First-principles data

Within r2SCAN+U shifted to the HSE06 gap, monoclinic NiPt₂F₈ in C2/m, No. 12 is found to have a theoretical onset energy in excess of the band gap Eg of 0.12 eV, a photon energy hν at the 10 per micron onset of direct absorption of 3.07 eV, a 589 nm absorption coefficient due to k-conserving transitions of 0.00 per μm and an ideal solar cell efficiency for a 0.5 μm thick absorber with direct absorption only of 5.0 %.
tetragonal AcAgOSe in P4/nmm, No. 129 was studied in r2SCAN shifted to the HSE06 gap, where its theoretical onset energy in excess of the band gap Eg equals 0.05 eV, its photon energy hν at the 10 per micron onset of direct absorption equals 3.49 eV, its 589 nm absorption coefficient due to k-conserving transitions equals 1.8 per μm and its ideal solar cell efficiency for a 0.5 μm thick absorber with direct absorption only equals 21.4 %.
hexagonal Ag₂Bi₂Al₂S₃Cl₈ in P6̄2c, No. 190 was studied in r2SCAN shifted to the HSE06 gap + spin-orbit coupling, where its theoretical onset energy in excess of the band gap Eg equals 0.05 eV, its photon energy hν at the 10 per micron onset of direct absorption equals 2.81 eV, its 589 nm absorption coefficient due to k-conserving transitions equals 1.1 per μm and its ideal solar cell efficiency for a 0.5 μm thick absorber with direct absorption only equals 19.9 %.
Within r2SCAN+rVV10 shifted to the HSE06 gap, CsHo2Ag3Te5 in Cmcm (remark: 4f levels left out) is found to have a theoretical onset energy in excess of the band gap Eg of 0.46 eV, a photon energy hν at the 10 per micron onset of direct absorption of 2.55 eV, a 589 nm absorption coefficient due to k-conserving transitions of 0.97 per μm and an ideal solar cell efficiency for a 0.5 μm thick absorber with direct absorption only of 16.5 %.
Within r2SCAN+U shifted to the HSE06 gap, trigonal LiAc₃Co₂O₉ in P3̄m1, No. 164 is found to have a theoretical onset energy in excess of the band gap Eg of 0.40 eV, a photon energy hν at the 10 per micron onset of direct absorption of 2.78 eV, a 589 nm absorption coefficient due to k-conserving transitions of 0.00 per μm and an ideal solar cell efficiency for a 0.5 μm thick absorber with direct absorption only of 8.2 %.
Within r2SCAN+rVV10 shifted to the HSE06 gap, TeSe2 in R-3m is found to have a theoretical onset energy in excess of the band gap Eg of 0.44 eV, a photon energy hν at the 10 per micron onset of direct absorption of 1.24 eV, a 589 nm absorption coefficient due to k-conserving transitions of 45 per μm and an ideal solar cell efficiency for a 0.5 μm thick absorber with direct absorption only of 8.6 %.
Within r2SCAN shifted to the HSE06 gap, KAcPtO3 in C2/m is found to have a theoretical onset energy in excess of the band gap Eg of 1.41 eV, a photon energy hν at the 10 per micron onset of direct absorption of 3.87 eV, a 589 nm absorption coefficient due to k-conserving transitions of 0.00 per μm and an ideal solar cell efficiency for a 0.5 μm thick absorber with direct absorption only of 1.2 %.
Cs2TiTeS2 in Cmcm was studied in r2SCAN+rVV10 shifted to the HSE06 gap, where its theoretical onset energy in excess of the band gap Eg equals 0.37 eV, its photon energy hν at the 10 per micron onset of direct absorption equals 2.26 eV, its 589 nm absorption coefficient due to k-conserving transitions equals 0.28 per μm and its ideal solar cell efficiency for a 0.5 μm thick absorber with direct absorption only equals 16.7 %.
Within r2SCAN+rVV10 shifted to the HSE06 gap, rhombohedral TlBiS₂ in R3̄m, No. 166 is found to have a theoretical onset energy in excess of the band gap Eg of 0.34 eV, a photon energy hν at the 10 per micron onset of direct absorption of 2.06 eV, a 589 nm absorption coefficient due to k-conserving transitions of 11 per μm and an ideal solar cell efficiency for a 0.5 μm thick absorber with direct absorption only of 21.4 %.
Within r2SCAN+rVV10 shifted to the HSE06 gap, monoclinic Cs₂ZnPH in P2₁/m, No. 11 is found to have a theoretical onset energy in excess of the band gap Eg of 0.01 eV, a photon energy hν at the 10 per micron onset of direct absorption of 2.54 eV, a 589 nm absorption coefficient due to k-conserving transitions of 0.00 per μm and an ideal solar cell efficiency for a 0.5 μm thick absorber with direct absorption only of 16.3 %.
BaPmAgTe3 in Cmcm was studied in r2SCAN+rVV10 shifted to the HSE06 gap (remark: 4f levels left out), where its theoretical onset energy in excess of the band gap Eg equals 0.40 eV, its photon energy hν at the 10 per micron onset of direct absorption equals 2.87 eV, its 589 nm absorption coefficient due to k-conserving transitions equals 2.0 per μm and its ideal solar cell efficiency for a 0.5 μm thick absorber with direct absorption only equals 18.7 %.
monoclinic Sr₃Cr₂ZrO₉ in C2, No. 5 was studied in r2SCAN+U shifted to the HSE06 gap, where its theoretical onset energy in excess of the band gap Eg equals 0.23 eV, its photon energy hν at the 10 per micron onset of direct absorption equals 2.71 eV, its 589 nm absorption coefficient due to k-conserving transitions equals 0.00 per μm and its ideal solar cell efficiency for a 0.5 μm thick absorber with direct absorption only equals 9.7 %.